Calculated properties

According to r2SCAN+rVV10, MnPS3 (manganese phosphorus trisulfide) in R-3, no. 148 has a mean on site force constant (Mn) of 67 N/m, a mean on site force constant (P) of 379 N/m and a mean on site force constant (S) of 152 N/m.

At the r2SCAN+U level, the (1 1 0) surface of NiP2O6 (nickel metaphosphate) in C2/c, no. 15 (outermost layer Ni, subsurface half a layer of Ni and O) shows a surface energy of 0.90 J/m².

At the r2SCAN+rVV10 with HSE06 band edges level, Mg on Cu's site in Cu2CdGeTe3S in Cm (in the growth that favours it most) shows a formation energy with Fermi level in mid gap of 1.09 eV.

According to GGA-PBEsol, the (0001) surface of Ru3Co2Ni2 in R-3m, no. 166 (film 14.3 angstroms in thickness) has a surface energy of 2.37 J/m².

According to r²SCAN, YIrGaAl4 in P4/mmm, no. 123 has a field gradient Vzz (Y) of -0.26 ×10²¹ V/m², a field gradient's asymmetry (Y) of 0.00, a field gradient Vzz (Ga) of 3.95 ×10²¹ V/m², a field gradient's asymmetry (Ga) of 0.00, a quadrupole coupling size (Ga) of 16.3 MHz and a highest NQR line (Ga) of 8.17 MHz.

At the r²SCAN level, TiTaRu2 in P4/mmm, no. 123 shows a shear modulus of 87.5 GPa, a Young's modulus of 235 GPa, a Poisson ratio of 0.34, a density of 11.9 g/cm³, a hydrostatic bulk modulus of 247 GPa and a universal anisotropy index of 0.15.

At the r2SCAN+rVV10 level, Cmcm NiB(010) on R-3c LaAlO3(11-20) shows a shortest distance across of 1.97 Å and an interface dipole of 1.03 eV.

According to r2SCAN+rVV10 with HSE06 band edges, a Pm-3m YPt3(100) contact on I4/mmm Ba3In2O6(001) (remark: this method failed a lab check: a barrier's change between two metals on one substrate) has an electron barrier of -0.385 eV and a hole barrier of 2.50 eV.

According to r²SCAN, SrIrZn3 in P4/nmm, no. 129 has a states at the Fermi level of 0.44 per eV per atom.

At the AFQMC on cohesion (against r2SCAN) level, BaZn2F6 in P-31m, no. 162 shows a correction by AFQMC to the cohesive energy of -0.05 eV per atom.

At the r²SCAN level, Fe4CoIr5 in Pmmm, no. 47 shows a field gradient Vzz (Co) of -10.8 ×10²¹ V/m², a quadrupole coupling size (Co) of 110 MHz and a highest NQR line (Co) of 23.4 MHz.

According to LDA, the P_Se defect in a sheet of Nb2WS4Se2 (sublattice concentration 1/8) has a density of states within about 0.4 eV of the Fermi level of 0.557 states/eV per atom.

At the PET-MAD, on structures that it relaxed and DFT didn't level, the (010) surface of LuWO4 in P2/c (remark: on (010), O next to Lu, H to O) shows a barrier to splitting adsorbed H2O by a learned potential, which relaxed the structures of 0.63 eV and a transition-state energy for splitting H2O by a learned potential, which relaxed the structures of -0.38 eV.

According to r2SCAN+rVV10, cotunnite-type barium chloride has a theoretical band gap of 5.44 eV.

At the r²SCAN level, Ir2Si on Si(111), with segregated Sc shows an interface energy of -0.97 J/m².

At the r²SCAN level, a neutral Ge vacancy in Ca3AuIn3Ge2 in P31m (27-atom cell, from the pure elements) shows a formation energy of 1.29 eV.